VWCP in R3m, #160
functional: PBEsol
remark: without LO-TO splitting
ω_max(Γ): 704 cm-1